Computed values

1. PtMo [P-6m2]: optPBE-vdW calculated energy gap 0.00 eV
2. Ir2TiBa4O12 [R-3m]: HSE06 calculated energy gap 1.88 eV
3. CsCu3Zn2V2O10Cl [C2]: r2SCAN calculated energy gap 1.07 eV
4. Ru2Br3Cl3 [Pm]: HSE06 calculated energy gap 0.00 eV
5. Mo3Ta2Ti3 [Immm]: r2SCAN calculated energy gap 0.00 eV
6. ordered In0.25Ga0.75Se [R3m], same cell size and shape as InGa3S4: rev-vdW-DF2 calculated energy gap 0.79 eV
7. CsWNSe2 [Pbcm]: G0W0 with spin-orbit coupling calculated energy gap 2.17 eV
8. Ho(C2O4)F·4H2O [C2/c]: HSE06 (remark: 4f levels left out) calculated energy gap 5.70 eV